Simulation summary

Q: What does DFT-r2SCAN give for SrCu5As3 (Cmcm)?
A: The mean Bader basin volume (Sr) is 18.9 Å³, the mean Bader basin volume (Cu) is 13.1 Å³ and the mean Bader basin volume (As) is 21.8 Å³.

Q: What does DFT-r2SCAN give for tetragonal BiAcOS2 (P4/nmm, #129)?
A: The mean Bader basin volume (Bi) is 24.1 Å³, the mean Bader basin volume (Ac) is 22.6 Å³, the mean Bader basin volume (O) is 13.6 Å³ and the mean Bader basin volume (S) is 30.4 Å³.

Q: What does DFT-r2SCAN give for FrVN2 (Fd-3m)?
A: The mean Bader basin volume (Fr) is 32.1 Å³, the mean Bader basin volume (V) is 8.1 Å³ and the mean Bader basin volume (N) is 16.6 Å³.

Q: What does r2SCAN+U give for triclinic V2Cu2BaO8 (P-1, #2)?
A: The mean Bader basin volume (Ba) is 24.1 Å³, the mean Bader basin volume (Cu) is 9.0 Å³, the mean Bader basin volume (V) is 7.4 Å³ and the mean Bader basin volume (O) is 14.0 Å³.

Task: estimate the r2SCAN+U result for triclinic V3CoO8 (P1, #1).
Answer: mean Bader basin volume (Co) 9.1 Å³, mean Bader basin volume (V) 6.7 Å³ and mean Bader basin volume (O) 13.4 Å³

Task: estimate the r2SCAN+U result for rhombohedral FeSbO2 (R-3m, #166).
Answer: mean Bader basin volume (Fe) 8.4 Å³, mean Bader basin volume (Sb) 21.2 Å³ and mean Bader basin volume (O) 12.7 Å³

Task: estimate the r2SCAN+rVV10 result for PbHCl3 (P-1).
Answer: mean Bader basin volume (Pb) 25.2 Å³, mean Bader basin volume (H) 3.3 Å³ and mean Bader basin volume (Cl) 32.1 Å³

Q: What does r2SCAN+rVV10 give for LaPaTe4 (P21/m)?
A: The mean Bader basin volume (La) is 22.9 Å³, the mean Bader basin volume (Pa) is 22.7 Å³ and the mean Bader basin volume (Te) is 37.1 Å³.

Task: estimate the r2SCAN+U result for Na3TiF6 (P21/c).
Answer: mean Bader basin volume (Na) 8.2 Å³, mean Bader basin volume (Ti) 8.0 Å³ and mean Bader basin volume (F) 15.6 Å³

Q: What does DFT-r2SCAN give for monoclinic Au4MgBa8 (C2/m, #12)?
A: The mean Bader basin volume (Ba) is 40.2 Å³, the mean Bader basin volume (Mg) is 69.8 Å³ and the mean Bader basin volume (Au) is 45.3 Å³.

Task: estimate the r2SCAN+rVV10 result for monoclinic NpSbTe4 (C2/m, #12).
Answer: mean Bader basin volume (Np) 22.1 Å³, mean Bader basin volume (Sb) 24.7 Å³ and mean Bader basin volume (Te) 40.7 Å³

Task: estimate the DFT-r2SCAN result for K2MnRh2S6 (C2/m).
Answer: mean Bader basin volume (K) 21.2 Å³, mean Bader basin volume (Mn) 9.4 Å³, mean Bader basin volume (Rh) 14.2 Å³ and mean Bader basin volume (S) 25.1 Å³

Q: What does r2SCAN+rVV10 give for TiS2I2 (C2/m)?
A: The mean Bader basin volume (Ti) is 9.7 Å³, the mean Bader basin volume (S) is 25.0 Å³ and the mean Bader basin volume (I) is 40.8 Å³.

Q: What does DFT-r2SCAN give for Y3ONS2 (C2/m)?
A: The mean Bader basin volume (Y) is 14.1 Å³, the mean Bader basin volume (O) is 14.2 Å³, the mean Bader basin volume (N) is 18.8 Å³ and the mean Bader basin volume (S) is 30.2 Å³.

Q: What does r2SCAN+rVV10 give for tetragonal ScYLa2O (P4/mmm, #123)?
A: The mean Bader basin volume (La) is 30.0 Å³, the mean Bader basin volume (Y) is 28.9 Å³, the mean Bader basin volume (Sc) is 22.4 Å³ and the mean Bader basin volume (O) is 13.3 Å³.

Q: What does DFT-r2SCAN give for TmWO4Br (P-1)?
A: The mean Bader basin volume (Tm) is 12.8 Å³, the mean Bader basin volume (W) is 11.0 Å³, the mean Bader basin volume (O) is 15.6 Å³ and the mean Bader basin volume (Br) is 34.7 Å³.

Task: estimate the r2SCAN+rVV10 result for AgC3O2N4H3 (P-1).
Answer: mean Bader basin volume (Ag) 20.5 Å³, mean Bader basin volume (C) 7.0 Å³, mean Bader basin volume (O) 15.0 Å³, mean Bader basin volume (N) 11.4 Å³ and mean Bader basin volume (H) 5.0 Å³

Task: estimate the DFT-r2SCAN result for tetragonal Ni7MnAs2Te2 (I4/mmm, #139).
Answer: mean Bader basin volume (Mn) 10.5 Å³, mean Bader basin volume (Ni) 12.3 Å³, mean Bader basin volume (As) 19.6 Å³ and mean Bader basin volume (Te) 24.1 Å³

Q: What does DFT-r2SCAN give for monoclinic AgKCsF6 (C2, #5)?
A: The mean Bader basin volume (Cs) is 38.0 Å³, the mean Bader basin volume (K) is 19.9 Å³, the mean Bader basin volume (Ag) is 11.1 Å³ and the mean Bader basin volume (F) is 17.5 Å³.

Q: What does DFT-r2SCAN give for tetragonal SnInMg6 (P4/mmm, #123)?
A: The mean Bader basin volume (Mg) is 10.6 Å³, the mean Bader basin volume (In) is 56.7 Å³ and the mean Bader basin volume (Sn) is 57.3 Å³.

Task: estimate the DFT-r2SCAN result for orthorhombic Ga2GeSe4 (Cccm, #66).
Answer: mean Bader basin volume (Ga) 13.5 Å³, mean Bader basin volume (Ge) 20.7 Å³ and mean Bader basin volume (Se) 30.0 Å³

Q: What does DFT-r2SCAN give for tetragonal Sn4Ir3RhBa2 (P-4m2, #115)?
A: The mean Bader basin volume (Ba) is 24.6 Å³, the mean Bader basin volume (Rh) is 21.9 Å³, the mean Bader basin volume (Ir) is 26.7 Å³ and the mean Bader basin volume (Sn) is 20.5 Å³.

Task: estimate the DFT-r2SCAN result for orthorhombic IrCoLa2 (Amm2, #38).
Answer: mean Bader basin volume (La) 23.7 Å³, mean Bader basin volume (Co) 21.2 Å³ and mean Bader basin volume (Ir) 28.4 Å³

Q: What does DFT-r2SCAN give for orthorhombic GaCu3La3 (Cmcm, #63)?
A: The mean Bader basin volume (La) is 24.9 Å³, the mean Bader basin volume (Cu) is 20.1 Å³ and the mean Bader basin volume (Ga) is 23.9 Å³.